Calculated properties

formula, symmetry, method, result
NaNb3Cl8, R-3m, DFT (r2SCAN), hole effective mass m_h* in the (001) plane 4.7 m0; c-axis hole effective mass 4.5 m0
Li4AgBr5, P3m1, r2SCAN+rVV10, hole effective mass m_h* in the (001) plane 1.5 m0
Ba3SiO, Imma, r2SCAN+rVV10, c-axis hole effective mass 0.15 m0; hole mass along the a-axis 0.42 m0; m_h* (∥ b) 0.91 m0
Cs3AuHF, P21/m, r2SCAN+rVV10, m_h* (∥ b) 1.2 m0; hole mass along the a-axis 3.2 m0; effective mass of holes along c* 34 m0
Cs3V4O8(TeO3)2Cl, Pnnm, r2SCAN+U, c-axis hole effective mass 6.8 m0
K2MgSiSe4, I-42m, r2SCAN+rVV10, hole effective mass m_h* in the (001) plane 1.1 m0; c-axis hole effective mass 2.3 m0
BiZnInS4, Imma, DFT (r2SCAN), c-axis hole effective mass 0.88 m0; m_h* (∥ b) 0.88 m0; hole mass along the a-axis 0.97 m0
Al4V2O9, P-3c1, r2SCAN+U, hole effective mass m_h* in the (001) plane 4.6 m0; c-axis hole effective mass 8.1 m0
Nb3SeBr4Cl3, P3m1, r2SCAN+rVV10, hole effective mass m_h* in the (001) plane 8.0 m0; c-axis hole effective mass 9.5 m0
CaFe2O4, Cmcm, r2SCAN+U, c-axis hole effective mass 2.0 m0; hole mass along the a-axis 2.1 m0; m_h* (∥ b) 4.9 m0
C4H8CdO6, P21/c, r2SCAN+rVV10, hole mass along an axis tilted 19° from [101] 1.8 m0; m_h* (∥ b) 4.3 m0; hole mass along an axis tilted 17° from [10−1] 24 m0
P4O6, P21/m, r2SCAN+rVV10, hole effective mass at 2° from the normal to the bc plane 3.7 m0; m_h* (∥ b) 4.8 m0; m_h* (2° from c) 8.6 m0
LiTl2CuTe2, Ibam, r2SCAN+rVV10, c-axis hole effective mass 0.34 m0; hole mass along the a-axis 0.57 m0; m_h* (∥ b) 2.5 m0
HgV2O2F8, P-1, r2SCAN+rVV10, hole effective mass m_h* at 15° from [100] 2.9 m0; effective mass of holes at 13° to the b-axis 6.1 m0; m_h at 3° to the (001) plane normal 28 m0
Cs2KTaTe4, I-42m, r2SCAN+rVV10, hole effective mass m_h* in the (001) plane 0.93 m0; c-axis hole effective mass 1.4 m0
Ag3SbTe3, R-3, r2SCAN+rVV10, hole effective mass m_h* in the (001) plane 0.39 m0; c-axis hole effective mass 0.37 m0